Calculated properties

cubic TiNbMn<sub>2</sub> [Fm-3m] by r2SCAN meta-GGA -> density 7.60 g/cm³, cohesive energy 4.46 eV/atom, states at Fermi level 0.48 per eV per atom
tetragonal MgMnTe<sub>2</sub> [I-42d] by r2SCAN meta-GGA -> volume 32.7 Å³ per atom
tetragonal Rh<sub>5</sub>Ir [P4/mmm] by r2SCAN meta-GGA -> theoretical band gap with spin-orbit coupling 0.00 eV
C6H6IN [P32] by r²SCAN + SOC -> valence spin splitting 2 meV, conduction spin splitting 17 meV
LiBiF4 [I41/a] by HSE06 hybrid DFT -> theoretical least direct gap 6.53 eV, theoretical band gap with spin-orbit coupling 5.41 eV
orthorhombic Au<sub>2</sub>ZnSiS<sub>4</sub> [Pmn2<sub>1</sub>], -3.6% biaxial strain in (001), no Poisson relaxation by HSE06 hybrid DFT -> mean distance to the nearest neighbour 2.212 Å, shortest distance from S to its first shell of neighbours 2.120 Å, longest distance from S to its first shell of neighbours 2.460 Å
orthorhombic Ba<sub>6</sub>IrPd<sub>2</sub> [Pnnm] by r2SCAN meta-GGA -> states at the Fermi level per eV per atom of its element (Ba 5d) 0.62, states at the Fermi level per eV per atom of its element (Ir 5d) 0.097, states at the Fermi level per eV per atom of its element (Pd 4d) 0.033
orthorhombic ZnInGaO<sub>4</sub> [Cmcm], substitutional F on the O site, 8f (0, 0.24, 0.51) by HSE06 hybrid DFT -> transition level above valence band (+1/0) 2.72 eV, transition level below conduction band (+1/0) 0.02 eV